r²SCAN gives tetragonal Y3CSb (P4/mbm) a Sb 5p-band center vs. E_F (occupied states) of -3.58 eV. r2SCAN+rVV10 with HSE06 band edges predicts that a fluorine substitutional on selenium in orthorhombic BaGa2Se4 (Cccm) (Wyckoff position 8l (0.24, 0.91, 0)) has a no-phonon line energy for hole trapping by the defect in charge state 0 of 1.91 eV, a lattice relaxation energy for hole capture by the 0 charge state of 1.06 eV, an avg. phonon energy (h⁺ capture at q = 0) of 16 meV, a Huang–Rhys factor (lower bound) for hole capture in the 0 charge state of 65.2, a classical nonradiative hole-trapping barrier (defect charge 0 before capture) of 0.17 eV and a PL peak position for radiative hole capture by the 0 charge state of 0.85 eV. r2SCAN+rVV10 predicts that C2H6NO4RbS2 (P21/c) has an occupation n_4p per Rb atom of 6.0, a centre of gravity of the occupied Rb 4p states with respect to the top of the valence band of -8.30 eV, an occupation n_2p per C atom of 3.4, a centre of gravity of the occupied C 2p states with respect to the top of the valence band of -4.44 eV, an occupation n_2p per O atom of 4.9 and a centre of gravity of the occupied O 2p states with respect to the top of the valence band of -2.72 eV. HSE predicts that beta-SO3 (P21/c) has a calculated band-gap energy of 7.53 eV. r2SCAN+rVV10 predicts that monoclinic LiBaB3S6 (Cc) has a κ_L along a at 300 K (BTE, r2SCAN) of 0.76 W/m·K, a BTE-calculated b-direction phonon thermal conductivity κ_ph at 300 K in r2SCAN of 0.72 W/m·K, a c-axis phonon thermal conductivity κ_ph at T = 300 K (Boltzmann transport equation, r²SCAN meta-GGA) of 0.44 W/m·K, a phonon mean free path at 50% cumulative lattice thermal conductivity at 300 K (BTE, r2SCAN) of 15.8 nm, an average lattice thermal conductivity κ_L at 300 K without isotope scattering (Boltzmann transport equation, r2SCAN) of 0.64 W/m·K and a relative weight of four-phonon processes in the scattering of heat-conducting phonons at 300 K (r2SCAN Boltzmann transport) of 35.0 %. r²SCAN gives cubic CaPb3 (Pm-3m) a cell length a of 4.923 Å, a mass density of 9.207 g/cm³ and a mean nearest-neighbour distance of 3.481 Å. Experiment gives it a = 4.91 Å (L1_2). r2SCAN+rVV10 gives a neutral gold antisite on the indium site (next to 1 Ag, 1 Au, 3 In and 4 Ni) in monoclinic Ni4AuAgIn6 (P2/m) (36-site supercell, all Δμ = 0 relative to the elemental phases) a formation energy of 0.57 eV. r²SCAN predicts that orthorhombic K2La(NO3)5·2H2O (Fdd2) has an E_form of -1.08 eV atom⁻¹. r2SCAN+rVV10 predicts that monoclinic BaPuO2(TeO3)2 (C2/m) has a barium electric field gradient (V_zz) of 14.5 ×10²¹ V/m², an EFG asymmetry (Ba) of 0.82, a magnitude of C_Q(Ba) of 83.0 MHz, a highest-frequency Ba NQR line of 45.9 MHz, a tellurium electric field gradient (V_zz) of -49.0 ×10²¹ V/m² and an EFG asymmetry (Te) of 0.32. r²SCAN gives monoclinic La3Pd4Zn2 (C2/m) an intraband plasma frequency of 3.04 eV, a Fermi velocity v_F (rms) of 3.66 ×10⁵ m/s, a figure of merit ρ_0λ of 20.9 ×10⁻¹⁶ Ω m², a minimum plasma frequency of 2.62 eV, a largest intraband plasma frequency of 3.53 eV and a product of resistivity and electron mean free path along the most favourable axis of 16.9 ×10⁻¹⁶ Ω m². r²SCAN predicts that V2MnFe (P4/mmm) has a stiffness coefficient c11 of 236 GPa, a stiffness coefficient c12 of 46.8 GPa, a stiffness coefficient c13 of 49.1 GPa, a stiffness coefficient c33 of 237 GPa, a stiffness coefficient c44 of 96.9 GPa and a stiffness coefficient c66 of 98.0 GPa. r²SCAN gives rhombohedral Ba2CuO2F (R-3m) a highest LO frequency of the IR-active modes of 683 cm-1. r²SCAN predicts that tetragonal SrAg2Sn2 (I4/mmm) has a colour parameter L* of 71, a colour parameter a* of 1, a colour coordinate b* of -9 and a C* of 9. r2SCAN shifted to the HSE06 gap predicts that tetragonal Li4NpO5 (I4/m) has a direct absorption edge (α = 1 μm⁻¹) of 4.99 eV, a calculated absorption onset relative to the band gap of 0.93 eV, a direct absorption edge (α = 10 μm⁻¹) of 5.15 eV, a linear absorption coefficient (direct transitions, 589 nm) of 0.00 per μm and a theoretical maximum power conversion efficiency of a 0.5 μm thick solar cell from direct absorption of 0.0 %. GGA-PBEsol predicts that tetragonal LaRh2Si2N (I4/mmm) (under biaxial strain of +4.5% in the (100) plane) has a cell volume per atom of 16.2 Å³/atom. r2SCAN+rVV10 predicts that Cs2SrH2Cl2 (I4/mmm) has a formation energy relative to the convex hull of 74 meV/atom, a cohesive energy of 3.10 eV atom⁻¹ and a mass density of 3.37 g/cm³. r²SCAN gives monoclinic CaMg(TeO3)2 (C2/c) (at T = 300 K) a force from third-order IFCs as % of that from second-order IFCs at classical thermal displacements of 18, a percentage share of four-phonon interactions in the scattering of heat-conducting phonons of 19 and a coherences' conductivity κ_C as a percentage of total lattice thermal conductivity of 26. GGA-PBEsol gives rhombohedral GaBAs2 (R3m) (under 2.5 GPa pressure) (remark: without LO-TO splitting) a highest Γ-point phonon frequency of 654 cm-1. optPBE-vdW gives cubic ReRuFeAl (F-43m) a net magnetic moment μ of 0.43 μB per atom. r2SCAN+U predicts that orthorhombic Er2Cu2O5 (Pna2_1) has an E_form of -2.60 eV atom⁻¹. r2SCAN+U gives orthorhombic Gd2Mn2O7 (Cmc2_1) a cell volume per atom of 11.3 Å³/atom. r²SCAN predicts that hexagonal LaY2In6 (P6/mmm) (remark: metallic, and in good metals electrons carry most of the heat) has a ratio of bulk to shear moduli (K/G) of 2.02, a longitudinal wave velocity of 3.79 km s⁻¹, a sound velocity v_T (shear mode) of 2.07 km s⁻¹, an average speed of sound of 2.31 km s⁻¹, a characteristic Debye temperature Θ of 231 K and a glass limit of κ_lat of 0.50 W/m·K. r²SCAN predicts that Rb3Li2F5 (I4/mmm) has a splitting of the top two valence bands of 0.00 eV. r2SCAN+rVV10 with HSE06 band edges predicts that palladium(111)/Pb-terminated tetragonal perovskite-structured lead titanate (100) has a Schottky barrier height for electrons of 1.90 eV. PBEsol+DMFT gives orthorhombic TaNbB3 (Amm2) (superlattice with 1/1 periodicity) a largest long-lived d-shell local moment in the paramagnetic state of 0.070 μB, an instantaneous d-shell moment (maximum over sites) of 1.681 μB and a m*/m_band of 1.033. r2SCAN+U predicts that rhombohedral TlFe(SO4)2 (R-3) has a magnitude of C_Q(S) of 4.65 MHz and a highest-frequency S NQR line of 2.33 MHz. GGA-PBEsol gives monoclinic Ca4HfPtO8 (P2/m) a conduction-band effective mass of 1.31 m_e. r²SCAN predicts that monoclinic ScCu2Si3 (C2/m) has a C_abs/V of a small sphere in water (400–700 nm) of 11 μm²/μm³ and a C_abs/V of a small sphere in water (700–1350 nm) of 4.4 μm²/μm³. r²SCAN predicts that TiCu2 (Cmcm) (at 300 K) has a median mean free path (MFP) of heat-conducting phonons of 11 nm, a median speed of heat-carrying phonons of 2.4 km s⁻¹ and a median lifetime of heat-carrying phonons of 4.6 ps. r²SCAN gives tetragonal YSc2InN4 (I4/mmm) (ε_[110] = +2%, uniaxial) a cell volume per atom of 12.8 Å³/atom. r2SCAN+rVV10 shifted to the HSE06 gap predicts that triclinic C6H14N4O6Zn (P-1) has a refractive index at 589 nm at 46° to the c axis of 1.54, a refractive index at 589 nm in a direction 34° from the a axis of 1.58 and an index of refraction at 589 nm along a principal axis tilted 43° from b of 1.69. r2SCAN+rVV10 predicts that Mg3CdCl8 (R-3m) has an average Bader charge of Mg of 1.74 e, an average Bader charge of Cd of 1.21 e and an average Bader charge of Cl of -0.80 e.